crystal; symmetry; functional; total magnetic moment per atom [μB/atom]
tetragonal Th₂GaAs; I4₁/amd; r2SCAN+rVV10; 0.00